According to GFN1-xTB (tight binding), hexagonal indium nitride has a cell volume V (4 atoms) of 69.66 Å³.
According to PET-OMAD-S (machine-learned potential), pyrochlore cadmium pyroantimonate has a unit-cell volume (88 atoms) of 1101 Å³.
According to r²SCAN+U, Ca4Ni3ScP8O28 (space group P1) has a volume of the unit cell (44 atoms) of 504.7 Å³.
According to r²SCAN+rVV10, PtTeS (space group P3m1) has a cell volume V of 62.88 Å³ and a number of atoms in the cell of 3.
At the r²SCAN+rVV10 level, IrSe2F (space group P3m1) shows a unit cell volume of 79.84 Å³, a number of formula units Z of 1 and a volume per atom of 19.96 Å³.
At the DFT-r2SCAN level, Hg4PbS3Te2 (space group I4/mmm) shows a unit cell volume (Z = 2) of 506.1 Å³.
According to r²SCAN+U, ReMnI2Cl4 (space group C2) has a cell volume (Z = 2) of 495.8 Å³.
According to MACE-MPA-0 (machine-learned potential), CuIn2O4 (space group I4/mmm) has a unit cell volume of 167.7 Å³ and a number of atoms in the cell of 14.
According to DFT-r2SCAN, MoVLiO6 (space group R3) has a cell volume V (hexagonal axes) of 295.9 Å³ and a number of formula units Z of 3.
According to DFT-r2SCAN, AlB2-type CaSi2 (space group P6/mmm) has a unit cell volume (Z = 1) of 61.11 Å³ and a volume per atom of 20.37 Å³.
At the DFT-r2SCAN level, YLuSeF4 (space group R3m) shows a conventional cell volume (hexagonal axes, 21 atoms) of 293.4 Å³.
According to r²SCAN+rVV10, BiTeS (space group C2/m) has a unit cell volume (Z = 4) of 364.7 Å³ and a volume per atom of 30.39 Å³.